Computed values

AMSET without the carriers' screening of phonons (r2SCAN's bands fitted to HSE06's, with spin-orbit coupling) run on AlAuSi2As4 [I-4, #82], temperature: 600, bands: hse06, carriers: electrons, doping: 19 finished: rate at which polar phonons scatter electrons in the pure crystal at 600 K = 7.5 per ps, Seebeck coefficient with 10¹⁹ electrons per cm³ at 600 K by AMSET = -217 μV/K